DFT results

Calculations on (NH4)2FeCl5·H2O (Pnma) with r2SCAN+U+rVV10 shifted to the HSE06 gap yield a refractive index at long wavelengths of 1.79, an electronic permittivity of 3.20, a refractive index at 589 nm of 1.85, a birefringence at long wavelengths of 0.019, a birefringence at 589 nm of 0.019 and a Abbe number of 14. In experiments on it, the refractive index is 1.78 (at 589 nm, single value).
Calculations on CsAuSiSe3 (C2/m) with r2SCAN+rVV10 shifted to the HSE06 gap yield a refractive index at long wavelengths of 2.25, an electronic permittivity of 5.07, a refractive index at 589 nm of 2.37, a birefringence at long wavelengths of 0.244, a birefringence at 589 nm of 0.289 and an onset of direct absorption at 1 per μm of 3.19 eV.
Calculations on Rb3ScNp2S6 (C2/m) with r2SCAN+rVV10 shifted to the HSE06 gap yield a refractive index at long wavelengths of 2.42, an electronic permittivity of 5.83, a refractive index at 589 nm of 2.67, a birefringence at long wavelengths of 0.424, a birefringence at 589 nm of 0.648 and an onset of direct absorption at 1 per μm of 1.66 eV.
Calculations on Rb3Er3PuS8 (R-3m) with r2SCAN+rVV10 shifted to the HSE06 gap yield a refractive index at long wavelengths of 2.15, an electronic permittivity of 4.61, a refractive index at 589 nm of 2.34, a birefringence at long wavelengths of 0.188, a birefringence at 589 nm of 0.362 and an onset of direct absorption at 1 per μm of 2.18 eV.
With r2SCAN shifted to the HSE06 gap, we obtain for Pd2PuO6 (P-31m) a refractive index at long wavelengths of 2.79, an electronic permittivity of 7.77, a refractive index at 589 nm of 3.07, a birefringence at long wavelengths of 0.010, a birefringence at 589 nm of 0.036 and a Abbe number of 6.4.
Calculations on LiFe4CrO8 (C2/m) with r2SCAN+U shifted to the HSE06 gap yield a refractive index at long wavelengths of 2.23, an electronic permittivity of 4.97, a refractive index at 589 nm of 2.35, a birefringence at long wavelengths of 0.098, a birefringence at 589 nm of 0.120 and a Abbe number of 12.
With r2SCAN+rVV10 shifted to the HSE06 gap, we obtain for K3Sm2HoTe6 (C2/m) a refractive index at long wavelengths of 2.50, an electronic permittivity of 6.27, a refractive index at 589 nm of 2.82, a birefringence at long wavelengths of 0.181, a birefringence at 589 nm of 0.332 and an onset of direct absorption at 1 per μm of 2.78 eV.
With r2SCAN+U shifted to the HSE06 gap, we obtain for FeGe2O4 (Imma) a refractive index at long wavelengths of 2.28, an electronic permittivity of 5.19, a refractive index at 589 nm of 2.50, a birefringence at long wavelengths of 0.051, a birefringence at 589 nm of 0.131 and an onset of direct absorption at 1 per μm of 2.37 eV.
With r2SCAN+rVV10 shifted to the HSE06 gap, we obtain for K2SmPuTe4 (P2/m) a refractive index at long wavelengths of 2.44, an electronic permittivity of 5.94, a refractive index at 589 nm of 2.74, a birefringence at long wavelengths of 0.217, a birefringence at 589 nm of 0.485 and an onset of direct absorption at 1 per μm of 1.99 eV.